First-principles data

1. Tl3HgBr5 (space group I4/mcm), (100) facet: r²SCAN γ_surf 0.13 J m-2
2. C2H3AgClN (space group P21/m), external pressure of 1.5 GPa: DD-RSH-CAM calculated smallest direct gap 5.913 eV
3. ordered GaSn0.5Si0.5Se (space group R3m): rVV10 density ρ 4.561 g/cm³, average nearest-neighbor distance 2.520 Å, unit cell dimension a 4.059 Å, length of lattice vector c 34.00 Å, mean Si-site bond distance (CN = 4) 2.512 Å
4. Ta2Co6B (space group Fm-3m): r²SCAN formation energy from the elements -0.16 eV/atom
5. CaMg5Pt2 (space group Immm): r²SCAN unscreened intraband plasma energy 5.37 eV, lowest bare plasma energy over all polarisations 5.15 eV, lowest-energy plasmon 8.76 eV, plasmonic figure of merit −ε′/ε″ at 633 nm 1.2, solar-weighted absorptance of an optically thick sample 26 %, luminous transmittance of a 10 nm thick film 36 %
6. PoO2 (space group Fm-3m), oxygen vacancy (V_O): HSE06 (2+/0) defect level above the top of the valence band 2.22 eV, (2+/0) defect level below the bottom of the conduction band 0.36 eV
7. ordered In2Sn0.5Ge0.5S4 (space group R3m): r2SCAN+rVV10 formation energy from the elements -0.56 eV/atom
8. Cs2AuI (space group R3m): r²SCAN wavenumber of the lowest-lying optical phonon at the Brillouin zone centre (negative if imaginary) 38.63 cm⁻¹
9. ordered Hf0.5Zr4.5In (space group P4/mmm): r²SCAN V/N 22.7 Å³ per atom
10. Y6As3TeSe2 (space group C2/m): r2SCAN+rVV10 dNN(Y–As) 2.80 Å, dNN(Y–Se) 2.95 Å, dNN(Y–Te) 3.05 Å
11. Al4SiC4 (space group P63mc), Si on Al's site, site 2a at 0 0 0: r2SCAN with HSE06 band edges (remark: further charges may be stable) (+/0) defect level above the top of the valence band 1.91 eV, (+/0) defect level below the bottom of the conduction band 0.02 eV
12. Fe3Al2 (space group Fdd2), (100) facet, film thickness 8.6 Å: HSE06 (remark: doubtful: the cells may differ in a second way, such as a distortion that only some of them made, so their differences needn't come from the stated change) density of states N(E) averaged over approximately EF ± 0.2 eV 0.298 states/eV per atom, DOS spin polarization near EF -5.56 %, largest local spin magnetic moment μ_spin 3.093 μ_B
13. BaZnInGa2 (space group Imm2): PBEsol+D3(BJ) formation energy from the elements -0.43 eV/atom
14. V8N (space group P42/mnm): r²SCAN density of electronic states at εF 0.95 per eV per atom
15. TiTa2Mo3 (space group P4/mmm): PBEsol density of states N(E) averaged over approximately EF ± 0.2 eV 1.080 states/eV per atom, polycrystalline shear modulus in the Voigt-Reuss-Hill approximation 56.15 GPa, Hill-averaged Young's modulus 155.4 GPa, elastic constant C11 340.2 GPa, elastic constant C12 156.1 GPa, elastic constant C13 172.3 GPa
16. Sr3V1.5Ti0.5O7 (space group I4/mmm), random substitutional alloy: r2SCAN+U average V–O nearest-neighbor distance 1.94 Å, average Ti–O nearest-neighbor distance 1.96 Å